Simulation summary

beta-iron tetraphosphide | r2SCAN | mean Bader effective charge Q_B of Fe 0.37 e | mean Bader effective charge Q_B of P -0.09 e
KTlPtF6 in P-31c | r2SCAN | mean Bader effective charge Q_B of K 0.92 e | mean Bader effective charge Q_B of Tl 0.93 e | mean Bader effective charge Q_B of Pt 2.01 e | mean Bader effective charge Q_B of F -0.64 e